Calculated properties

According to MACE-MPA-0 (machine-learned potential), ordered Sc3Zr0.5Ti0.5O (Cm, #8) has a Hill-averaged shear modulus G_H of 49.35 GPa, an E_VRH of 125.6 GPa, a Poisson's ratio from the Hill-averaged bulk and shear moduli of 0.272, a longitudinal wave speed c_L in a polycrystal of 6.327 km s⁻¹, a v_t (polycrystal) of 3.539 km s⁻¹ and a Debye temperature derived from elastic moduli of 442.8 K.
According to MACE-MPA-0 (machine-learned potential), Ni7Zn3 (C2/m) has a Hill-averaged shear modulus G_H of 66.81 GPa, an E_VRH of 176.2 GPa, a Poisson's ratio from the Hill-averaged bulk and shear moduli of 0.319, a longitudinal wave speed c_L in a polycrystal of 5.371 km s⁻¹, a v_t (polycrystal) of 2.771 km s⁻¹ and a Debye temperature derived from elastic moduli of 408.2 K.